At the r2SCAN+SOC level, valence-band holes in CaCu2P2 in I4/mmm (remark: The undoped crystal's own electrons and holes change the coefficient by 10 μV/K or more up to 10²¹ per cm³ at 300 K, up to 10²¹ at 600 K and up to 10²¹ at 900 K, and the second set's often at heavier doping and lower temperature too. Those values, of which some even have their sign reversed, hang on the overlap, and on giving electrons and holes the same relaxation time. r2SCAN can close a real gap) shows a Seebeck coefficient at 600 K and a carrier concentration of 1e+18 cm⁻³ of -19 μV K⁻¹, a Seebeck coefficient at 600 K and a carrier concentration of 1e+19 cm⁻³ of -19 μV K⁻¹, a Seebeck coefficient at 600 K and a carrier concentration of 1e+20 cm⁻³ of -18 μV K⁻¹ and a Seebeck coefficient at 600 K and a carrier concentration of 1e+21 cm⁻³ of -3 μV K⁻¹.

At the r2SCAN meta-GGA level, lithium nitridovanadate in P42/nmc (evaluated at temperature T = 600 K) shows a phonon frequency below which 50% of the heat is carried for a grain size of 100 nm of 146 1/cm and a phonon frequency below which 90% of the heat is carried for a grain size of 100 nm of 471 1/cm.

According to r2SCAN meta-GGA, Ba2In2O5 in C2/c has an elastic stiffness C46 of -8.9 GPa.

At the r2SCAN meta-GGA level, ordered Ba0.8Sr0.2H2 in R-3m shows a m_e* (DOS) of 1.2 m_0, an effective DOS N_c (T = 300 K) of 3.4e+19 cm^-3, a ΔE to next CB of 0.27 eV, an effective mass of holes of 0.57 m_0, a hole DOS mass m_dh of 0.53 m_0 and an effective density of states at the valence band edge at 300 K of 9.7e+18 cm^-3.

According to r2SCAN meta-GGA, Na2AuAs in Cmcm has an E_above_hull of 0.0 meV atom⁻¹, a cohesive energy (E_coh) of 2.70 eV per atom, a ρ of 5.88 g cm⁻³ and a DFT+SOC formation energy of -0.589 eV per atom.

According to r2SCAN meta-GGA, Li4Sc2O5 in Cmmm has a net spin moment of 0.00 Bohr magnetons per atom.

At the vdW-DF2 level, As substituting for Al in ScAlO3 perovskite in Pnma (1 in 8) shows a computed largest energy gap near the Fermi level of 2.802 eV and a computed energy gap between occupied and unoccupied states of 2.802 eV.

At the r2SCAN+rVV10 with HSE06 band edges level, antisite tellurium on the aluminum sublattice in InAlTe3 in Cc (at the allowed chemical potentials that minimize its formation energy) (remark: further charges may be stable) shows a defect formation energy of the +1 charge state for E_F at the valence band edge of 0.91 eV, a defect formation energy of the 0 charge state for E_F at the valence band edge of 1.25 eV, a defect formation energy of the -1 charge state for E_F at the valence band edge of 1.97 eV, a defect formation energy of the -2 charge state for E_F at the valence band edge of 3.48 eV and a defect formation energy of the -3 charge state for E_F at the valence band edge of 4.89 eV.